formula & space group & theory & birefringence (extraordinary less ordinary index) \\
\hline
Ba2GaSbO6 & Fm-3m & AK13 & 0.000 \\